DFT results

We ran r2SCAN meta-GGA on Cu6WSiS8 (P6_3mc, No. 186) and found that its pressure coefficient of the band gap dE_g/dP is -14.2 meV/GPa, its calculated volume deformation potential of the band gap aV is 0.97 eV and its inverse volume compressibility is 68.0 GPa.